Computed values

| Crystal | Symmetry | Functional | Remark | Result |
|---|---|---|---|---|
| Cr2AsP | Pmmn | DFT (r2SCAN) | - | energy above the hull (EAH) 0.0 meV atom⁻¹; atomization energy per atom 3.80 eV atom⁻¹; DOS at EF 0.37 per eV per atom; band value of the electronic specific heat coefficient 3.52 mJ/(mol K²); mass per unit volume 5.59 g cm⁻³ |
| AgPt | P-6m2 | PET-OMAD-S (machine-learned potential) | - | S(298.15 K) 81.00 J/(mol K) |
| VTiS4 | P-3m1 | PBEsol+DMFT | - | electronic specific heat coefficient Cel/T 18.840 mJ/(mol K²) |
| PdUGe | Pnma | DFT (r2SCAN) | - | energy above the hull (EAH) 0.0 meV atom⁻¹; atomization energy per atom 5.14 eV atom⁻¹; DOS at EF 0.63 per eV per atom; band value of the electronic specific heat coefficient 4.44 mJ/(mol K²); mass per unit volume 11.46 g cm⁻³; ΔHf (incl. SOC) -0.655 eV atom⁻¹ |
| D022 VPd3 | I4/mmm | PBEsol+DMFT | - | electronic specific heat coefficient Cel/T 15.712 mJ/(mol K²) |
| WTi | Fd-3m | DFT (r2SCAN) | - | vib. entropy (50 K) 5.4 J/(mol K); vib. entropy (100 K) 20.8 J/(mol K); vib. entropy (200 K) 47.4 J/(mol K); vib. entropy (298 K) 65.6 J/(mol K); vib. entropy (600 K) 99.4 J/(mol K); vib. entropy (1000 K) 124.6 J/(mol K) |
| Au4Pd2La3 | C2/m | DFT (r2SCAN) | - | energy above the hull (EAH) 24 meV atom⁻¹; atomization energy per atom 4.61 eV atom⁻¹; DOS at EF 0.63 per eV per atom; band value of the electronic specific heat coefficient 13.32 mJ/(mol K²); mass per unit volume 10.98 g cm⁻³; ΔHf (incl. SOC) -0.875 eV atom⁻¹ |
| Ni2WSe4 | I-42m | r2SCAN+rVV10 | - | vib. entropy (50 K) 42.7 J/(mol K); vib. entropy (100 K) 102.2 J/(mol K); vib. entropy (200 K) 194.6 J/(mol K); vib. entropy (298 K) 257.6 J/(mol K); vib. entropy (600 K) 375.9 J/(mol K); vib. entropy (1000 K) 464.1 J/(mol K) |
| InZn6La2 | P-3m1 | DFT (r2SCAN) | - | energy above the hull (EAH) 63 meV atom⁻¹; atomization energy per atom 2.49 eV atom⁻¹; DOS at EF 0.54 per eV per atom; band value of the electronic specific heat coefficient 11.52 mJ/(mol K²); mass per unit volume 7.10 g cm⁻³ |
| L12 Ir3V | - | PBEsol+DMFT | - | electronic specific heat coefficient Cel/T 5.388 mJ/(mol K²) |
| AuPt2Ti | Pmmn | DFT (r2SCAN) | - | energy above the hull (EAH) 34 meV atom⁻¹; atomization energy per atom 5.59 eV atom⁻¹; DOS at EF 0.39 per eV per atom; band value of the electronic specific heat coefficient 3.68 mJ/(mol K²); mass per unit volume 16.88 g cm⁻³; ΔHf (incl. SOC) -0.714 eV atom⁻¹ |
| amorphous Si69La21Al10 oxide | - | r2SCAN+rVV10 | a learned potential made the glass | vibrational entropy at 300 K 1.98 k_B per atom; zero-point vibrational energy 93.2 meV atom⁻¹ |